## VAg₃SeS₃ (R3m)
r2SCAN + SOC results
remark: The undoped crystal's own electrons and holes change the coefficient by 10 μV/K or more up to 10¹⁸ per cm³ at 600 K and up to 10¹⁹ at 900 K, and the second set's often at heavier doping and lower temperature too. Those values hang on the gap, and on giving electrons and holes the same relaxation time. r2SCAN usually makes a gap too narrow. HSE06 gives these bands a gap of 1.67 eV
undoped Seebeck coefficient (a, 600 K): 603 μV/K
undoped Seebeck coefficient (a, 900 K): 442 μV/K
undoped Seebeck coefficient (c, 600 K): 595 μV/K
undoped Seebeck coefficient (c, 900 K): 433 μV/K

## Ta₂Lu₂O₇ (Fd3̄m)
r2SCAN + SOC results
remark: The undoped crystal's own electrons and holes change the coefficient by 10 μV/K or more up to 10²⁰ per cm³ at 300 K, up to 10²¹ at 600 K and up to 10²¹ at 900 K, and the second set's often at heavier doping and lower temperature too. Those values hang on the overlap, and on giving electrons and holes the same relaxation time. r2SCAN can close a real gap. HSE06 gives these bands no gap
undoped Seebeck coefficient (300 K): 23 μV/K
undoped Seebeck coefficient (600 K): 10 μV/K
undoped Seebeck coefficient (900 K): 15 μV/K

## AlGeS (R-3m)
HSE06 + SOC results
undoped Seebeck coefficient (600 K): 127 μV/K
undoped Seebeck coefficient (900 K): 49 μV/K

## Ni₃Ca₄C₅ (C2/m)
r2SCAN + SOC results
remark: The undoped crystal's own electrons and holes change the coefficient by 10 μV/K or more up to 10²¹ per cm³ at 300 K, up to 10²¹ at 600 K and up to 10²¹ at 900 K, and the second set's often at heavier doping and lower temperature too. Those values, of which some even have their sign reversed, hang on the overlap, and on giving electrons and holes the same relaxation time. r2SCAN can close a real gap. HSE06 gives these bands no gap
undoped Seebeck coefficient (third, 300 K): -29 μV/K
undoped Seebeck coefficient (third, 600 K): -56 μV/K
undoped Seebeck coefficient (third, 900 K): -78 μV/K

## Ge₂Sb₂Se₅ (P3̄m1)
HSE06 + SOC results
undoped Seebeck coefficient (a, 300 K): -65 μV/K
undoped Seebeck coefficient (c, 300 K): 219 μV/K
undoped Seebeck coefficient (c, 600 K): 279 μV/K
undoped Seebeck coefficient (c, 900 K): 242 μV/K

## α-MoSi₂ (I4/mmm)
HSE06 + SOC results
undoped Seebeck coefficient (a, 300 K): 12 μV/K
undoped Seebeck coefficient (a, 600 K): 23 μV/K
undoped Seebeck coefficient (a, 900 K): 34 μV/K
undoped Seebeck coefficient (c, 300 K): -12 μV/K
undoped Seebeck coefficient (c, 600 K): -24 μV/K
undoped Seebeck coefficient (c, 900 K): -36 μV/K

## TeSe₄ (Cc)
r2SCAN + SOC results
remark: The undoped crystal's own electrons and holes change the coefficient by 10 μV/K or more up to 10¹⁸ per cm³ at 600 K and up to 10¹⁹ at 900 K, and the second set's often at heavier doping and lower temperature too. Those values hang on the gap, and on giving electrons and holes the same relaxation time. r2SCAN usually makes a gap too narrow. HSE06 gives these bands a gap of 1.09 eV
undoped Seebeck coefficient (best conducting, 600 K): 297 μV/K
undoped Seebeck coefficient (best conducting, 900 K): 229 μV/K
undoped Seebeck coefficient (second, 600 K): 245 μV/K
undoped Seebeck coefficient (second, 900 K): 194 μV/K
undoped Seebeck coefficient (third, 600 K): -625 μV/K
undoped Seebeck coefficient (third, 900 K): -406 μV/K

## Pd₂As (Cmc2₁)
r2SCAN + SOC results
remark: The undoped crystal's own electrons and holes change the coefficient by 10 μV/K or more up to 10²¹ per cm³ at 300 K, up to 10²¹ at 600 K and up to 10²¹ at 900 K, and the second set's often at heavier doping and lower temperature too. Those values, of which some even have their sign reversed, hang on the overlap, and on giving electrons and holes the same relaxation time. r2SCAN can close a real gap. HSE06 gives these bands no gap
undoped Seebeck coefficient (a, 300 K): -10 μV/K
undoped Seebeck coefficient (a, 600 K): -6 μV/K
undoped Seebeck coefficient (a, 900 K): -2 μV/K
undoped Seebeck coefficient (b, 300 K): -3 μV/K
undoped Seebeck coefficient (b, 600 K): 2 μV/K
undoped Seebeck coefficient (b, 900 K): 8 μV/K

## FeSbS (P21/c)
r2SCAN + SOC results
remark: The undoped crystal's own electrons and holes change the coefficient by 10 μV/K or more up to 10¹⁸ per cm³ at 600 K and up to 10²⁰ at 900 K, and the second set's often at heavier doping and lower temperature too. Those values, of which some even have their sign reversed, hang on the gap, and on giving electrons and holes the same relaxation time. r2SCAN usually makes a gap too narrow
undoped Seebeck coefficient (600 K): -37 μV/K
undoped Seebeck coefficient (900 K): -129 μV/K

## InAsSe₃ (C2/m)
r2SCAN + SOC results
remark: The undoped crystal's own electrons and holes change the coefficient by 10 μV/K or more up to 10¹⁹ per cm³ at 600 K and up to 10²⁰ at 900 K, and the second set's often at heavier doping and lower temperature too. Those values, of which some even have their sign reversed, hang on the gap, and on giving electrons and holes the same relaxation time. r2SCAN usually makes a gap too narrow. HSE06 gives these bands a gap of 0.87 eV
undoped Seebeck coefficient (300 K): -292 μV/K
undoped Seebeck coefficient (900 K): -127 μV/K

## HgMgSe₂ (P3m1)
HSE06 + SOC results
undoped Seebeck coefficient (a, 600 K): -590 μV/K
undoped Seebeck coefficient (a, 900 K): -404 μV/K
undoped Seebeck coefficient (c, 600 K): -863 μV/K
undoped Seebeck coefficient (c, 900 K): -591 μV/K

## SnCuPr (P6₃/mmc)
r2SCAN + SOC results
remark: The undoped crystal's own electrons and holes change the coefficient by 10 μV/K or more up to 10²¹ per cm³ at 300 K, up to 10²¹ at 600 K and up to 10²¹ at 900 K, and the second set's often at heavier doping and lower temperature too. Those values, of which some even have their sign reversed, hang on the overlap, and on giving electrons and holes the same relaxation time. r2SCAN can close a real gap. In the DFT code and without spin-orbit coupling, HSE06 gives these bands no gap
undoped Seebeck coefficient (300 K): -6 μV/K
undoped Seebeck coefficient (600 K): -14 μV/K
undoped Seebeck coefficient (900 K): -21 μV/K

## Cu₂BaSiTe₄ (I222)
HSE06 + SOC results
undoped Seebeck coefficient (c, 300 K): -256 μV/K
undoped Seebeck coefficient (c, 600 K): -148 μV/K
undoped Seebeck coefficient (c, 900 K): -117 μV/K

## La₃Ge₃Cl₂ (C2/m)
r2SCAN + SOC results
remark: The undoped crystal's own electrons and holes change the coefficient by 10 μV/K or more up to 10²¹ per cm³ at 300 K, up to 10²¹ at 600 K and up to 10²¹ at 900 K, and the second set's often at heavier doping and lower temperature too. Those values, of which some even have their sign reversed, hang on the overlap, and on giving electrons and holes the same relaxation time. r2SCAN can close a real gap. HSE06 gives these bands no gap
undoped Seebeck coefficient (300 K): -10 μV/K
undoped Seebeck coefficient (600 K): -20 μV/K
undoped Seebeck coefficient (900 K): -32 μV/K

## GaInCu₂Te₂Se₂ (C2)
r2SCAN + SOC results
remark: The undoped crystal's own electrons and holes change the coefficient by 10 μV/K or more up to 10¹⁹ per cm³ at 600 K and up to 10¹⁹ at 900 K, and the second set's often at heavier doping and lower temperature too. Those values, of which some even have their sign reversed, hang on the gap, and on giving electrons and holes the same relaxation time. r2SCAN usually makes a gap too narrow. HSE06 gives these bands a gap of 0.84 eV
undoped Seebeck coefficient (best conducting, 300 K): -313 μV/K
undoped Seebeck coefficient (best conducting, 600 K): -168 μV/K
undoped Seebeck coefficient (best conducting, 900 K): -120 μV/K
undoped Seebeck coefficient (second, 300 K): -400 μV/K
undoped Seebeck coefficient (second, 600 K): -200 μV/K
undoped Seebeck coefficient (second, 900 K): -144 μV/K

## In3AsS3 (Cm)
r2SCAN + SOC results
remark: The undoped crystal's own electrons and holes change the coefficient by 10 μV/K or more up to 10¹⁹ per cm³ at 900 K, and the second set's often at heavier doping and lower temperature too. Those values hang on the gap, and on giving electrons and holes the same relaxation time. r2SCAN usually makes a gap too narrow. HSE06 gives these bands a gap of 1.25 eV
undoped Seebeck coefficient (600 K): -420 μV/K
undoped Seebeck coefficient (900 K): -286 μV/K

## CsCeCuS3 (Cmcm)
r2SCAN + SOC results
remark: The undoped crystal's own electrons and holes change the coefficient by 10 μV/K or more up to 10¹⁸ per cm³ at 600 K and up to 10¹⁹ at 900 K, and the second set's often at heavier doping and lower temperature too. Those values hang on the gap, and on giving electrons and holes the same relaxation time. r2SCAN usually makes a gap too narrow
undoped Seebeck coefficient (a, 600 K): 625 μV/K
undoped Seebeck coefficient (a, 900 K): 447 μV/K
undoped Seebeck coefficient (b, 600 K): 634 μV/K
undoped Seebeck coefficient (b, 900 K): 422 μV/K

## PbSe2 (Pa-3)
r2SCAN + SOC results
remark: The undoped crystal's own electrons and holes change the coefficient by 10 μV/K or more up to 10¹⁸ per cm³ at 300 K, up to 10¹⁹ at 600 K and up to 10¹⁹ at 900 K, and the second set's often at heavier doping and lower temperature too. Those values hang on the gap, and on giving electrons and holes the same relaxation time. r2SCAN usually makes a gap too narrow. HSE06 gives these bands a gap of 0.32 eV
undoped Seebeck coefficient (300 K): -62 μV/K
undoped Seebeck coefficient (600 K): 84 μV/K
undoped Seebeck coefficient (900 K): 124 μV/K

## TaB (Cmcm)
r2SCAN + SOC results
remark: The undoped crystal's own electrons and holes change the coefficient by 10 μV/K or more up to 10²¹ per cm³ at 300 K, up to 10²¹ at 600 K and up to 10²¹ at 900 K, and the second set's often at heavier doping and lower temperature too. Those values, of which some even have their sign reversed, hang on the overlap, and on giving electrons and holes the same relaxation time. r2SCAN can close a real gap. HSE06 gives these bands no gap
undoped Seebeck coefficient (c, 300 K): -11 μV/K
undoped Seebeck coefficient (c, 600 K): -21 μV/K
undoped Seebeck coefficient (c, 900 K): -28 μV/K

## BiRhO3 (Pnma)
HSE06 + SOC results
undoped Seebeck coefficient (a, 900 K): -490 μV/K
undoped Seebeck coefficient (b, 900 K): 374 μV/K
undoped Seebeck coefficient (c, 900 K): -303 μV/K

## As2Te2Se (R-3m)
HSE06 + SOC results
undoped Seebeck coefficient (a, 600 K): -245 μV/K
undoped Seebeck coefficient (a, 900 K): -157 μV/K
undoped Seebeck coefficient (c, 600 K): 338 μV/K
undoped Seebeck coefficient (c, 900 K): 186 μV/K

## AgMgSb (F4̄3m)
r2SCAN + SOC results
remark: The undoped crystal's own electrons and holes change the coefficient by 10 μV/K or more up to 10²¹ per cm³ at 300 K, up to 10²¹ at 600 K and up to 10²¹ at 900 K, and the second set's often at heavier doping and lower temperature too. Those values hang on the overlap, and on giving electrons and holes the same relaxation time. r2SCAN can close a real gap. HSE06 gives these bands no gap
undoped Seebeck coefficient (300 K): 0 μV/K
undoped Seebeck coefficient (600 K): 0 μV/K
undoped Seebeck coefficient (900 K): 0 μV/K

## ZnCdTe₂ (P3m1)
r2SCAN + SOC results
undoped Seebeck coefficient (600 K): -571 μV/K
undoped Seebeck coefficient (900 K): -398 μV/K

## PdAg₂F₆ (P4₂/mnm)
r2SCAN + SOC results
remark: The undoped crystal's own electrons and holes change the coefficient by 10 μV/K or more up to 10¹⁸ per cm³ at 600 K and up to 10²⁰ at 900 K, and the second set's often at heavier doping and lower temperature too. Those values, of which some even have their sign reversed, hang on the gap, and on giving electrons and holes the same relaxation time. r2SCAN usually makes a gap too narrow; The holes are so heavy that they may hop rather than move in bands, which the calculation assumes
undoped Seebeck coefficient (600 K): -651 μV/K
undoped Seebeck coefficient (900 K): -449 μV/K

## Ru₂Ge₃ (Pbcn)
r2SCAN + SOC results
remark: The undoped crystal's own electrons and holes change the coefficient by 10 μV/K or more up to 10¹⁸ per cm³ at 600 K and up to 10¹⁹ at 900 K, and the second set's often at heavier doping and lower temperature too. Those values hang on the gap, and on giving electrons and holes the same relaxation time. In the DFT code and without spin-orbit coupling, HSE06 gives these bands a gap of 0.87 eV
undoped Seebeck coefficient (c, 300 K): 134 μV/K
undoped Seebeck coefficient (c, 600 K): 30 μV/K
undoped Seebeck coefficient (c, 900 K): -25 μV/K

## RhTaGe (Pnma)
HSE06 + SOC results
undoped Seebeck coefficient (300 K): 15 μV/K
undoped Seebeck coefficient (600 K): 12 μV/K
undoped Seebeck coefficient (900 K): 7 μV/K

## PtIn6Ga2O8 (Fm-3m)
r2SCAN + SOC results
remark: The undoped crystal's own electrons and holes change the coefficient by 10 μV/K or more up to 10¹⁸ per cm³ at 600 K and up to 10¹⁹ at 900 K, and the second set's often at heavier doping and lower temperature too. Those values, of which some even have their sign reversed, hang on the gap, and on giving electrons and holes the same relaxation time. r2SCAN usually makes a gap too narrow. HSE06 gives these bands a gap of 1.47 eV; The holes are so heavy that they may hop rather than move in bands, which the calculation assumes
undoped Seebeck coefficient (600 K): -624 μV/K
undoped Seebeck coefficient (900 K): -410 μV/K

## BaAl2Ge2 (Pnma)
HSE06 + SOC results
undoped Seebeck coefficient (c, 300 K): 39 μV/K
undoped Seebeck coefficient (c, 600 K): 45 μV/K
undoped Seebeck coefficient (c, 900 K): 48 μV/K

## Ga₅AgTe₈ (C2)
HSE06 + SOC results
undoped Seebeck coefficient (300 K): -440 μV/K
undoped Seebeck coefficient (600 K): -276 μV/K
undoped Seebeck coefficient (900 K): -205 μV/K

## SnSr₃Te₄ (P4/mmm)
r2SCAN + SOC results
remark: The undoped crystal's own electrons and holes change the coefficient by 10 μV/K or more up to 10¹⁸ per cm³ at 900 K, and the second set's often at heavier doping and lower temperature too. Those values hang on the gap, and on giving electrons and holes the same relaxation time. r2SCAN usually makes a gap too narrow. HSE06 gives these bands a gap of 1.06 eV
undoped Seebeck coefficient (a, 600 K): 36 μV/K
undoped Seebeck coefficient (a, 900 K): -13 μV/K
undoped Seebeck coefficient (c, 600 K): -812 μV/K

## ScSe₂ (C2/m)
HSE06 + SOC results
undoped Seebeck coefficient (best conducting, 600 K): 387 μV/K
undoped Seebeck coefficient (best conducting, 900 K): -190 μV/K
undoped Seebeck coefficient (second, 600 K): -221 μV/K
undoped Seebeck coefficient (second, 900 K): 276 μV/K
undoped Seebeck coefficient (third, 600 K): -428 μV/K
undoped Seebeck coefficient (third, 900 K): -313 μV/K

## BaPdAs2 (Cmcm)
HSE06 + SOC results
undoped Seebeck coefficient (300 K): 0 μV/K
undoped Seebeck coefficient (600 K): 2 μV/K
undoped Seebeck coefficient (900 K): -1 μV/K